| formula | space group | functional | linear dichroism at the O 1s absorption edge [Mb] | BSE depth of the lowest-energy O K-edge XAS peak below the CBM [eV] |
|---|---|---|---|---|
| (OF2)(PF5) | No. 31 | BSE on r2SCAN | 23.31 | 8.8 |